At the r2SCAN meta-GGA level, La3Pt2Sn4 in C2/m shows a La 5d orbital occupancy per atom of 2.0, a barycentre of the filled part of the La 5d band referenced to the Fermi energy of -2.14 eV, a La 4f orbital occupancy per atom of 0.2, a barycentre of the filled part of the La 4f band referenced to the Fermi energy of -1.49 eV, a Pt 5d orbital occupancy per atom of 9.0 and a barycentre of the filled part of the Pt 5d band referenced to the Fermi energy of -3.12 eV. According to r2SCAN meta-GGA, Ba6Ca7 in R-3m has a Ba 5p orbital occupancy per atom of 6.0 and a barycentre of the filled part of the Ba 5p band referenced to the Fermi energy of -14.72 eV. At the r2SCAN meta-GGA level, Bi3O2F5 in Pnma shows a F 2p orbital occupancy per atom of 5.6 and a mean energy of the filled fluorine 2p states measured from the valence band edge of -3.10 eV. According to r2SCAN meta-GGA, NiPt12Cu6 in R-3 has a Ni 3d orbital occupancy per atom of 8.8, a barycentre of the filled part of the Ni 3d band referenced to the Fermi energy of -1.74 eV, a Pt 5d orbital occupancy per atom of 9.0, a barycentre of the filled part of the Pt 5d band referenced to the Fermi energy of -3.41 eV, a Cu 3d orbital occupancy per atom of 9.7 and a barycentre of the filled part of the Cu 3d band referenced to the Fermi energy of -2.37 eV.